{"compound": "In4Se3S", "space_group": "P63/mmc", "method": "r2SCAN+rVV10", "magnetic moment [μB/formula unit]": 0.00}
{"compound": "AuCo₃Sb₁₂", "space_group": "R3̄, rhombohedral", "method": "r2SCAN+rVV10", "remark": "the magnetic order is undecided", "magnetic moment [μB/formula unit]": 1.05}
{"compound": "L12 Ni₃V", "space_group": "Pm3̄m, cubic", "method": "r2SCAN+SOC", "remark": "other calculations of this phase find no net moment", "total spin moment [μB per formula unit]": 1.11}
{"compound": "CrSrF₄", "space_group": "P4/mmm, tetragonal", "method": "r2SCAN+U", "total spin moment per formula unit [μB]": 0.00}
{"compound": "Co₂Bi₂O₅", "space_group": "I4̄, tetragonal", "method": "r2SCAN+U+rVV10", "net moment per formula unit [μB]": 0.00}
{"compound": "SnAl₂S₄", "space_group": "I4, tetragonal", "method": "r2SCAN", "total spin moment per formula unit [μB]": 0.00}
{"compound": "InTa₄B₄", "space_group": "Cmcm, orthorhombic", "method": "r2SCAN", "net moment per formula unit [μB]": 0.00}
{"compound": "Bi₂Sb₂PoTe₂", "space_group": "R3̄m, rhombohedral", "method": "r2SCAN+rVV10", "total spin moment per formula unit [μB]": 0.00}
{"compound": "Ag₂Na₂KF₅", "space_group": "R3m, rhombohedral", "method": "r2SCAN+U", "magnetic moment per formula unit [μB]": 0.00}
{"compound": "Pt₃Pd₅Ru", "space_group": "Imm2, orthorhombic", "method": "PBEsol", "remark": "doubtful; another spin order may be lower", "magnetic moment per formula unit [μB]": 2.64}
{"compound": "Mg2SnTa2O9", "space_group": "C2/c", "method": "HSE06", "magnetic moment [μB/formula unit]": 0.00}
{"compound": "BeKB₃C₂", "space_group": "P2₁2₁2₁, orthorhombic", "method": "r2SCAN+rVV10", "total magnetic moment [μB per formula unit]": 0.00}
{"compound": "Ti2Rh3Cu", "space_group": "P4/mmm", "method": "r2SCAN", "net moment [μB/formula unit]": 0.00}
{"compound": "AuPtLi₂", "space_group": "Imm2, orthorhombic", "method": "r2SCAN", "total spin moment [μB/formula unit]": 0.00}
{"compound": "GaRe₃", "space_group": "P6₃/mmc, hexagonal", "method": "PBE", "magnetic moment per formula unit [μB]": 0.00}
{"compound": "zinc-blende GaSb", "space_group": "F-43m", "method": "LDA", "total magnetic moment [μB per formula unit]": 0.00}
{"compound": "Al₉Cr₃Be", "space_group": "P6₃/mmc, hexagonal", "method": "PBE", "magnetic moment per formula unit [μB]": 0.00}
{"compound": "NiDyGe₂", "space_group": "Immm, orthorhombic", "method": "r2SCAN", "remark": "4f moments left out", "total spin moment [μB per formula unit]": 0.00}
{"compound": "Ca2FeO3Cl", "space_group": "P4/nmm", "method": "rev-vdW-DF2", "remark": "other calculations of this phase find no net moment", "magnetic moment [μB/formula unit]": 4.15}
{"compound": "Er2SbSe", "space_group": "R-3m", "method": "WC", "remark": "another spin order may be lower", "net magnetic moment [μB/formula unit]": 4.97}
{"compound": "MnKFr₂F₆", "space_group": "I4/mmm, tetragonal", "method": "r2SCAN+U", "total spin moment [μB/formula unit]": 4.0}
{"compound": "ZrO", "space_group": "C2/m", "method": "r2SCAN", "magnetic moment per formula unit [μB]": 0.00}
{"compound": "titanite-type TaAlCaO₅", "method": "HSE06", "magnetic moment [μB per formula unit]": 0.00}
{"compound": "PtRb₂Cl₆", "space_group": "Fm3̄m, cubic", "method": "r2SCAN+rVV10", "magnetic moment per formula unit [μB]": 0.00}
{"compound": "Ti2WVO8", "space_group": "Cm", "method": "PBE", "remark": "another spin order may be lower", "net magnetic moment [μB per formula unit]": 2.35}
{"compound": "V72CrGe23N24", "space_group": "Fmm2", "method": "r2SCAN", "remark": "the magnetic order is undecided", "magnetic moment [μB per formula unit]": 1.24}
{"compound": "V4IBr7", "space_group": "P3m1", "method": "LDA", "remark": "not the ground state", "total spin moment per formula unit [μB]": 12.0}
{"compound": "SrTl₂Te₂", "space_group": "R3̄m, rhombohedral", "method": "r2SCAN+rVV10", "magnetic moment [μB per formula unit]": 0.00}
{"compound": "CuZnVO4", "space_group": "Imma", "method": "r2SCAN+U", "remark": "the magnetic order is undecided", "total magnetic moment [μB per formula unit]": 0.00}
{"compound": "IrTiP", "space_group": "P6̄2m, hexagonal", "method": "r2SCAN", "M_tot [μB per formula unit]": 0.00}
{"compound": "Co3Ni2", "space_group": "R-3m", "method": "PBEsol+SOC", "net moment per formula unit [μB]": 6.06}
{"compound": "WAgBa₂O₆", "space_group": "I4/m, tetragonal", "method": "r2SCAN", "net moment m per formula unit [μB]": 0.00}